DFT-r2SCAN gives Ti6Ni5Zn in #12 a net magnetic moment of 3.28 μB per formula unit.

DFT-r2SCAN predicts that La2NiCuSn2 in #187 has a net magnetic moment of 0.00 μB per formula unit.

DFT-r2SCAN predicts that TlTaBr5Cl3 in #1 has a net magnetic moment of 0.00 μB per formula unit.

r2SCAN+rVV10 gives RbLi2Sc3O6 in #10 a net magnetic moment of 0.00 μB per formula unit.

r2SCAN+rVV10 predicts that AlSbBr6 in #8 has a net magnetic moment of 0.00 μB per formula unit.

DFT-r2SCAN predicts that B2 VRu in #221 has a net magnetic moment of 0.8 μB per formula unit.

DFT-PBE predicts that Ca4OCl6 in #160 has a net magnetic moment of 0.00 μB per formula unit.

DFT-r2SCAN predicts that SmPaO4 in #141 (remark: 4f moments left out) has a net magnetic moment of 0.00 μB per formula unit.